1. bcc Fe in Im-3m, No. 229: AM05 unit cell volume 21.66 Å³, number of atoms in the cell 2, volume per atom 10.83 Å³
2. Hf2Ir2Co2InPb in P-4m2, No. 115: MS0 unit cell volume 131.5 Å³, number of atoms in the cell 8